Simulation summary

Task: estimate the DFT-r2SCAN result for HfCo₈Zn₃ (P3m1).
Answer: sizes of spin moments (with spin-orbit coupling, Hf) 0.32 μB and net spin moment (with spin-orbit coupling) 12.30 μB per formula unit

Task: estimate the r2SCAN+U result for CuZnSnO₄ (Imma).
Answer: sizes of spin moments (with spin-orbit coupling, Cu) 0.71 μB

Q: What does DFT-r2SCAN give for V₆FePt (Amm2)?
A: The sizes of spin moments (with spin-orbit coupling, Fe) is 2.57 μB and the net spin moment (with spin-orbit coupling) is 1.36 μB per formula unit.

Task: estimate the r2SCAN+rVV10 result for RbEuGaTe₃ (Cmcm).
Answer: sizes of spin moments (with spin-orbit coupling, Eu) 6.78 μB

Q: What does DFT-r2SCAN give for KPu₂S₆ (Immm)?
A: The sizes of spin moments (with spin-orbit coupling, Pu) is 4.22 μB and the net spin moment (with spin-orbit coupling) is 8.68 μB per formula unit.

Task: estimate the r2SCAN+U result for RbCaNpCl₆ (P-31c).
Answer: sizes of spin moments (with spin-orbit coupling, Np) 3.57 μB and net spin moment (with spin-orbit coupling) 3.88 μB per formula unit

Q: What does r2SCAN+rVV10 give for K₂InPuBr₆ (P2₁/c)?
A: The sizes of spin moments (with spin-orbit coupling, Pu) is 4.63 μB and the net spin moment (with spin-orbit coupling) is 4.85 μB per formula unit.

Task: estimate the DFT-r2SCAN result for CrCmS₃ (Pnma).
Answer: sizes of spin moments (with spin-orbit coupling, Cr) 2.69 μB and sizes of spin moments (with spin-orbit coupling, Cm) 6.58 μB

Q: What does DFT-r2SCAN give for Fe2PdAu (P4/mmm)?
A: The sizes of spin moments (with spin-orbit coupling, Fe) is 3.24 μB, the sizes of spin moments (with spin-orbit coupling, Pd) is 0.30 μB and the net spin moment (with spin-orbit coupling) is 6.65 μB per formula unit.

Task: estimate the r2SCAN+rVV10 result for La₂U₂Se₉ (Pmma).
Answer: sizes of spin moments (with spin-orbit coupling, U) 1.78 μB and net spin moment (with spin-orbit coupling) 3.55 μB per formula unit

Task: estimate the DFT-r2SCAN result for MgNiPt₂ (Cmmm).
Answer: sizes of spin moments (with spin-orbit coupling, Ni) 0.87 μB, sizes of spin moments (with spin-orbit coupling, Pt) 0.16 μB and net spin moment (with spin-orbit coupling) 1.09 μB per formula unit

Task: estimate the DFT-r2SCAN result for Na₄Pu₃SbS₈ (R-3m).
Answer: sizes of spin moments (with spin-orbit coupling, Pu) 4.56 μB and net spin moment (with spin-orbit coupling) 14.55 μB per formula unit